First-principles data

compound; space group; method; result
Sb4Se3Te3; P2/m; r²SCAN+rVV10; unit cell volume (10 atoms) 301.8 Å³
Fr2Se2; Immm; r²SCAN+rVV10; "unit cell volume 394.7 Å³; number of atoms in the cell 8; volume per atom 49.34 Å³"
BiSc3O6; P212121; r²SCAN+rVV10; "unit cell volume 1008 Å³; number of formula units Z 8"
PbGeTe3; P-31m; r²SCAN+rVV10; "unit cell volume (Z = 2) 326.7 Å³; volume per atom 32.67 Å³"
CsCl-type PdCa; Pm-3m; SevenNet-0 (machine-learned potential); "unit cell volume (2 atoms) 44.11 Å³; volume per atom 22.06 Å³"
LaMg2MnGaP4; P21/c; r²SCAN+rVV10; "unit cell volume 812.9 Å³; number of atoms in the cell 36"
Li4Br2IClF4; Amm2; r²SCAN+SOC; unit cell volume (24 atoms) 434.1 Å³
GaCuO2; C2/m; vdW-DF-cx; unit cell volume (Z = 2) 89.45 Å³